r2SCAN+rVV10 gives LiTa2Te4 (C2/m) a cell volume per atom of 24.6 Å³ per atom. HSE06+SOC predicts that conduction electrons in Sr$_2$GeTe$_2$S$_2$ (No. 11) has a thermopower at 300 K for a doping level of 1e+18 cm⁻³ of -412 μV/K, a thermopower at 300 K for a doping level of 1e+19 cm⁻³ of -221 μV/K, a thermopower at 300 K for a doping level of 1e+20 cm⁻³ of -74 μV/K and a thermopower at 300 K for a doping level of 1e+21 cm⁻³ of -32 μV/K. r²SCAN gives Hf$_3$TiIn (No. 44) (+3% strain along the [100] axis, no transverse cell relaxation) (remark: without LO-TO splitting) a highest optical phonon frequency at Γ of 212 cm^-1. r2SCAN, for one domain at 0 K gives rhombohedral BiFeO3 (R3c) an absolute c-axis piezoelectric strain coefficient d$_{33}$ of 17.1 pC/N. r2SCAN+rVV10 predicts that RhGeSe$_4$ (No. 12) has an electron occupation of the 4d subshell per rhodium atom of 7.9, a centroid of the occupied Rh 4d PDOS (E$_F$ = 0) of -2.69 eV, an electron occupation of the 4s subshell per germanium atom of 1.4, a centroid of the occupied Ge 4s PDOS (E$_F$ = 0) of -8.73 eV, an electron occupation of the 4p subshell per germanium atom of 2.3 and an electron occupation of the 4p subshell per selenium atom of 4.2. r²SCAN gives LaMgCoGa2 (P4/mmm) a partial DOS of La 5d states at E$_F$ per eV and La atom of 0.26, a partial DOS of La 4f states at E$_F$ per eV and La atom of 0.032, a partial DOS of Co 3d states at E$_F$ per eV and Co atom of 0.23, a partial DOS of Ga 4s states at E$_F$ per eV and Ga atom of 0.002 and a partial DOS of Ga 4p states at E$_F$ per eV and Ga atom of 0.12. r2SCAN+rVV10 gives C$_4$H$_4$BaO$_6$ (No. 14) a m$_e$* (DOS) of 6.1 m_e, a N$_c$ at 300 K of 3.8e+20 cm⁻³, an energy separation to the next conduction band of 0.00 eV, an effective mass (holes) of 3.7 m_e, a hole DOS effective mass of 6.9 m_e and an effective valence band density of states (300 K) of 4.5e+20 cm⁻³. r2SCAN+U gives Sr$_2$MnO$_3$F (No. 129) a net magnetic moment μ of 0.00 Bohr magnetons per atom. r2SCAN+rVV10 predicts that Mo$_2$Te$_3$Se (No. 156) has an electron occupation of the 4p subshell per selenium atom of 4.2 and a centre of gravity of the occupied Se 4p states with respect to the top of the valence band of -3.53 eV. r2SCAN+rVV10 predicts that LaInS$_2$ (No. 160) has an absolute value of eQV_zz/h at the indium nucleus of 65.5 MHz and a position of the highest-frequency peak in the indium NQR spectrum of 10.9 MHz. r²SCAN predicts that CsCuCdS$_2$ (No. 67) has a lowest zone-center optical phonon frequency (negative if imaginary) of 25.31 cm^-1, a direction-averaged optical dielectric constant of 4.544 and a long-wavelength refractive index n$_∞$ averaged over polarisation directions of 2.132. r²SCAN gives Zr$_2$N (No. 136) a net magnetic moment μ of 0.00 Bohr magnetons per atom. r2SCAN+U predicts that Li3Co4O8 (R-3m) has a VB1–VB2 splitting in the spin channel of the VBM of 0.11 eV. r²SCAN predicts that ScCo$_2$NiC (No. 123) (remark: metallic, and in good metals electrons carry most of the heat) has a Pugh's ratio B/G of 2.10, a compressional wave velocity of 6.73 km/s, a transverse elastic wave velocity v$_t$ of 3.63 km/s, a v$_m$ of 4.06 km/s, a Debye temperature of 536 K and a minimum lattice thermal conductivity of 1.5 W/(m K). DD-r2SCANH with spin-orbit coupling gives LaBiO$_4$ (No. 15) a computed band gap E$_g$ of 2.75 eV. r2SCAN+rVV10 predicts that Cs$_2$BeTe$_2$ (No. 72) has an energy above the hull (EAH) of 0.0 meV/atom, a cohesive energy (E$_{coh}$) of 3.09 eV atom⁻¹, a crystal density of 4.50 g/cm³ and a formation enthalpy with spin-orbit coupling of -0.995 eV atom⁻¹.